First-principles data

crystal, symmetry, functional, result
tricobalt tetraoxide, Fd-3m, B3LYP, unit cell volume 538.2 Å³; number of atoms in the cell 56; volume per atom 9.610 Å³
SrCuSF, P4/nmm, r2SCAN meta-GGA, volume of the unit cell (Z = 2) 134.5 Å³